Calculated properties

Calculations on TiPd₂ (I4/mmm) ([100] axis strained by +3%, remaining dimensions unchanged) with vdW-DF2 yield a density of states within about 0.2 eV of the Fermi energy of 0.731 states/eV per atom, an average vF of 2.837 10⁵ m/s, an E_strain of 5.357 meV per atom and a uniaxial stress (tension positive) of 3.860 GPa.

Calculations on TiFe₄Zn (F4̄3m) (biaxial ε∥ = -0.8%, (110) plane) with mBEEF (remark: doubtful) yield a density of states within about 0.2 eV of the Fermi energy of 0.504 states/eV per atom, a spin polarisation near the Fermi level of -13.02 % and a largest single-site spin moment (m_max) of 1.961 μ_B.

With r2SCAN, we obtain for Y₂AuAg₃ (110) (P4mm) (thickness t = 5.2 Å) a density of states within about 0.2 eV of the Fermi energy of 0.857 states/eV per atom.

Calculations on NbS (P-6m2) with LDA yield a density of states within about 0.2 eV of the Fermi energy of 0.588 states/eV per atom and an average vF of 5.868 10⁵ m/s.

With HSE06, we obtain for Ta₃NbAsBi₃ (Cm) a density of states within about 0.2 eV of the Fermi energy of 0.250 states/eV per atom.

Calculations on Ti₂Sn (001) (I4/mmm) (thickness t = 9.0 Å) with r2SCAN yield a density of states within about 0.2 eV of the Fermi energy of 1.876 states/eV per atom.

With LDA, we obtain for CaPtMnSi₂ (I4̄m2) a density of states within about 0.2 eV of the Fermi energy of 0.671 states/eV per atom, a spin polarisation near the Fermi level of -30.78 % and a largest single-site spin moment (m_max) of 0.745 μ_B.

With HSE03, we obtain for BaAuAgGe₂ (I4̄m2) a density of states within about 0.2 eV of the Fermi energy of 0.329 states/eV per atom.

With r2SCAN, we obtain for Ta₂AgGa₅ (P4/mmm) a density of states within about 0.2 eV of the Fermi energy of 0.441 states/eV per atom.

Calculations on Cu (R-3m) with LDA yield a density of states within about 0.2 eV of the Fermi energy of 0.291 states/eV per atom, an average vF of 10.37 10⁵ m/s and a structural energy difference ΔE relative to the fcc phase of 5.93 meV per atom.

With LDA, we obtain for MoNbCN (P2₁/m) a density of states within about 0.2 eV of the Fermi energy of 0.430 states/eV per atom.

With r2SCAN, we obtain for vanadium disilicide (VSi₂) (Fddd) (with the lattice vectors of TiSi₂) a density of states within about 0.2 eV of the Fermi energy of 0.520 states/eV per atom.

With LDA, we obtain for YHf₂Al₄ (I4/mmm) (biaxial ε∥ = -0.8%, (001) plane) a density of states within about 0.2 eV of the Fermi energy of 0.815 states/eV per atom.

With HSE12, we obtain for Mg₂ScPd₃ (P4/mmm) a density of states within about 0.2 eV of the Fermi energy of 0.244 states/eV per atom.

Calculations on a (101) slab of W₂Cr (film thickness ~12 Å, {310}-oriented with respect to the parent cubic axes) with HISS yield a density of states within about 0.2 eV of the Fermi energy of 0.424 states/eV per atom.

Calculations on In₃Ga₂AsSb₄ (R3m) (biaxial ε∥ = -0.5%, (0001) plane) with PBEsol yield a density of states within about 0.2 eV of the Fermi energy of 0.039 states/eV per atom, an E_strain of 0.511 meV per atom and a mean in-plane normal stress in the tension-positive convention of -0.500 GPa.